HSE06 + spin-orbit coupling gives conduction electrons in NbRhSr4O8 (Cmmm) a thermopower S with 1e+18 carriers/cm³ at 300 K of -499 uV/K, a thermopower S with 1e+19 carriers/cm³ at 300 K of -301 uV/K, a thermopower S with 1e+20 carriers/cm³ at 300 K of -110 uV/K and a thermopower S with 1e+21 carriers/cm³ at 300 K of -20 uV/K.

r2SCAN, with independent particles predicts that HfGe (Cmcm) (gap: HSE06, wavelength: 450, period: 100, width: 30, height: 150) has an optical constant n of the film at a wavelength of 450 nm of 2.91 and an imaginary part of the film's refractive index at 450 nm of 2.59.